Simulation summary

[r2SCAN+rVV10] LaAu3(CN)6·3H2O in P6_3/mcm: La RMS displacement per axis at 298 K = 0.099 angstrom, Au RMS displacement per axis at 298 K = 0.134 angstrom, C RMS displacement per axis at 298 K = 0.137 angstrom, O RMS displacement per axis at 298 K = 0.210 angstrom, N RMS displacement per axis at 298 K = 0.155 angstrom, H RMS displacement per axis at 298 K = 0.234 angstrom
[r2SCAN meta-GGA] Sc3Ni3Si in C2/m: CIELAB lightness L* = 79, colour parameter a* = 1, yellowness (b*) = 5, CIELAB chroma C* = 5
[r2SCAN meta-GGA] HfTi3In4 in Pmma: shortest Ti–In distance = 2.94 angstrom, NN Ti–Ti separation = 2.95 angstrom, shortest Hf–Ti distance = 2.99 angstrom, NN In–In separation = 2.99 angstrom
[r2SCAN+U] Ca3V2O7 in Cmc2_1: largest atomic magnetic moment = 0.76 μ_B, net magnetization = 0.00 T, energy change from FM to the most stable non-FM ordering = -15 meV per magnetic atom
[r2SCAN meta-GGA] MgHf2Ti3N6 in C2/m: interband imaginary permittivity ε″ at 3 eV = 4.1, interband imaginary permittivity ε″ at 5 eV = 6.2
[DFT (PBEsol)] IrPd2Al4 in Cmmm: lowest zone-center optical phonon frequency (negative if imaginary) = 119.4 cm⁻¹, electron-phonon interaction constant lambda = 0.275, electron mean free path at room temperature = 14.48 nm
[r2SCAN meta-GGA] Cu4Zn3Al in I4/mmm: mass per unit volume = 7.906 g/cm3, avg. NN distance r_NN = 2.534 angstrom, lattice parameter a = 4.109 angstrom, cell length c = 11.88 angstrom, ⟨d⟩ from the Cu site to its 12 NNs = 2.658 angstrom
[r2SCAN meta-GGA] Y2ScZn3 in P-3m1: elastic modulus c11 = 134 GPa, elastic modulus c12 = 43.8 GPa, elastic modulus c13 = 33.8 GPa, elastic modulus c33 = 141 GPa, elastic modulus c44 = 36.0 GPa, elastic modulus c14 = 12.7 GPa
[r2SCAN meta-GGA] Cr2P (dichromium phosphide) in Fm-3m (remark: doubtful): elastic-constant Debye temperature T_D = 501.1 K
[r2SCAN meta-GGA] Mg2C3 (dimagnesium tricarbide) in Pnnm, at 600 K: phononic part of the thermal conductivity for heat flow along the crystallographic a axis = 15 W/m·K, lattice thermal conductivity along the b axis = 11 W/m·K, κ_L,c = 13 W/m·K
[r2SCAN meta-GGA] MnCo2Ir in Fm-3m: largest atomic magnetic moment = 3.64 μ_B, net magnetization = 2.01 T, absolute DOS spin polarization at E_F = 55 %, energy change from FM to the most stable non-FM ordering = 224 meV per magnetic atom
[r2SCAN+rVV10 with HSE06 band edges] ZnBr2 in I41/acd, Cu on Zn's site: emission linewidth at room temperature for electron capture by the 0 charge state = 0.32 eV
[r2SCAN+SOC] Ge3(PO4)F3 in P1, electrons: (S²σ/τ)_max at room temperature = 14 ×10¹⁰ W/(m K² s), (S²σ/τ)_max at T = 600 K = 26 ×10¹⁰ W/(m K² s), (S²σ/τ)_max at T = 900 K = 30 ×10¹⁰ W/(m K² s)
[r2SCAN meta-GGA] polar orthorhombic hafnium dioxide, chromium diffusing interstitially, q=+3, unpaired electrons: 3: E_m along [0 0 1] = 3.29 eV, upper limit of the migration energy within the (0 1 0) plane = 3.76 eV, upper limit on E_mig for 3D diffusion = 3.98 eV
[HSE06 hybrid DFT] beta-trisilicon tetranitride in P6_3/m, hafnium at the silicon position paired with hafnium at the silicon position (Hf_Si–Hf_Si): pair binding energy (Hf_Si^0 + Hf_Si^0 → (Hf_Si–Hf_Si)^0, energy released on pairing) = 0.00 eV, pair binding energy (Hf_Si^-1 + Hf_Si^0 → (Hf_Si–Hf_Si)^-1, energy released on pairing) = 0.60 eV, pair binding energy (Hf_Si^-1 + Hf_Si^-1 → (Hf_Si–Hf_Si)^-2, energy released on pairing) = 0.52 eV
[r2SCAN+U] Bi2MnPdO6 in R3: DOS effective mass m_d* of the conduction band = 2.4 m₀, effective density of states in the conduction band at room temperature = 9.2e+19 per cm³, ΔE to next CB (same spin) = 0.37 eV, hole effective mass = 2.9 m₀, hole DOS effective mass = 4.8 m₀, valence band effective density of states N_v at room temperature = 2.7e+20 per cm³
[r2SCAN with HSE06 band edges] Ba3Sc4O9 in R-3m, lanthanum at the barium position (La_Ba), site 6c at 0 0 0.42: transition level ε(0/+1) measured from the VBM = 4.02 eV, transition level ε(0/+1) measured down from the CBM = 0.93 eV, transition level ε(-1/0) measured from the VBM = 4.84 eV, transition level ε(-1/0) measured down from the CBM = 0.11 eV
[HSE06 hybrid DFT] TaPt3 in Pm-3m: DOS within ~0.2 eV of E_F = 0.965 states/eV per atom, mean Fermi speed = 3.183 10⁵ m/s
[r2SCAN+U] Na2CuMnF8 in Cmmm: mean net atomic charge of Na from Bader analysis = 0.91 e, mean net atomic charge of Cu from Bader analysis = 1.45 e, mean net atomic charge of Mn from Bader analysis = 2.28 e, mean net atomic charge of F from Bader analysis = -0.69 e
[HSE06+SOC] BiGaO2S in P4mm, free holes: (S²σ/τ)_max at room temperature = 39 ×10¹⁰ W/(m K² s), (S²σ/τ)_max at T = 600 K = 93 ×10¹⁰ W/(m K² s), (S²σ/τ)_max at T = 900 K = 130 ×10¹⁰ W/(m K² s)
[r2SCAN meta-GGA] Ni9Al6Si10 in R-3m, neutral nickel monovacancy (V_Ni): net magnetic moment of the vacancy supercell relative to the pristine supercell = 0.00 μ_B
[r2SCAN meta-GGA] karrooite (MgTi2O5) in Cmcm: formation energy per atom = -3.3 eV/atom [measured: formation enthalpy -3.251 eV/atom (298 K, solution calorimetry)]
[HSE06+SOC] pyrite-type lead(IV) oxide, electrons as charge carriers (remark: Its coefficient falls faster with doping than any band allows, so the sums have failed): 300 K Seebeck coefficient when doped to 1e+18 carriers per cubic centimeter = -2 μV/K, 300 K Seebeck coefficient when doped to 1e+19 carriers per cubic centimeter = -16 μV/K, 300 K Seebeck coefficient when doped to 1e+20 carriers per cubic centimeter = -21 μV/K
[r2SCAN+rVV10] Na2Tl3Br5 in C2/m: energy above the ground-state hull = 33 meV atom⁻¹, crystal binding energy relative to isolated atoms = 2.93 eV/atom, mass per unit volume = 5.59 g/cm3, formation energy with SOC = -1.208 eV/atom